DFT results

Compound, Symmetry, Method, Result
rhombohedral Ca1 Hf4 Se8, "R-3m, #166", DFT (r2SCAN), "unit cell volume (hexagonal axes, Z = 3) 1016 Å³"
Sr2Ag2AsPb, P-6m2, DFT (PBEsol), unit cell volume (Z = 1) 159.9 Å³
MgHg3Se4, Pc, DFT (PBEsol), unit cell volume (16 atoms) 452.5 Å³; volume per atom 28.28 Å³
monoclinic platinum(II) sulfate, "C2/c, #15", hybrid DFT (HSE06), unit cell volume (24 atoms) 361.9 Å³
tetragonal Al4 As3 P1, "P-4m2, #115", DFT (r2SCAN), unit cell volume 178.6 Å³; number of formula units Z 1; volume per atom 22.32 Å³
monoclinic Ge1 N4 Si1 Zn2, "Pc, #7", DFT-LDA, unit cell volume 167.7 Å³; number of formula units Z 2
LuGaO3, Imma, DFT-LDA, unit cell volume 214.3 Å³; number of formula units Z 4
tetragonal Ba1 N1 O3 Re1, "P41, #76", hybrid DFT (HSE06), unit cell volume (Z = 4) 466.1 Å³
cubic Ga4 Rb4 Sn19, "P-43n, #218", r2SCAN+rVV10, unit cell volume (Z = 2) 1734 Å³
orthorhombic Au6 Hg1 Pt3 Zn2, "Cmm2, #35", DFT (r2SCAN), unit cell volume 397.9 Å³; number of formula units Z 2
rhombohedral P1 Pt8 Se7, "R3m, #160", DFT (r2SCAN), unit cell volume (hexagonal axes) 974.4 Å³; number of atoms in the cell 48
orthorhombic Ca2 Mn1 O5 Zn1, "Ima2, #46", SCAN, unit cell volume (36 atoms) 419.4 Å³
monoclinic Pb3 S3 Te1 Zn1, "Pm, #6", SevenNet-0 (machine-learned potential), unit cell volume (8 atoms) 264.2 Å³; volume per atom 33.03 Å³
tetragonal Mn1 Ni4, "I4/m, #87", revTPSS, unit cell volume 107.9 Å³; number of atoms in the cell 10
ScZrN, P-6m2, AM05, unit cell volume (Z = 2) 92.90 Å³; volume per atom 15.48 Å³
trigonal Ba2 S3 Sr1, "P-3m1, #164", DFT (r2SCAN), unit cell volume (6 atoms) 187.3 Å³
orthorhombic C4 Hf1 Ta1 W2, "Cmmm, #65", MS0, unit cell volume 174.0 Å³; number of atoms in the cell 16
rhombohedral Bi1 Ge3 Sc8 Te4, "R-3m, #166", DFT (r2SCAN), "unit cell volume (hexagonal axes, 48 atoms) 1159 Å³; volume per atom 24.15 Å³"
trigonal Co1 Cu1 Sn2, "P-3m1, #164", HISS, unit cell volume 69.31 Å³; number of atoms in the cell 4
orthorhombic Ag1 Ca1 Sb1, "Pnma, #62", r2SCAN+rVV10, unit cell volume 294.6 Å³; number of formula units Z 4; volume per atom 24.55 Å³
monoclinic Ba2 Pd1 Sr3, "C2/m, #12", hybrid DFT (HSE06), unit cell volume (Z = 2) 623.8 Å³
tetragonal beryllium silicon nitride, "I-42d, #122", hybrid DFT (HSE06), unit cell volume 274.9 Å³; number of atoms in the cell 32; volume per atom 8.590 Å³
monoclinic Na1 O6 Os2, "P21/m, #11", DFT (r2SCAN), unit cell volume 219.4 Å³; number of formula units Z 2
Sr2NiSbO6, I4/m, DFT (r2SCAN), unit cell volume (Z = 2) 241.6 Å³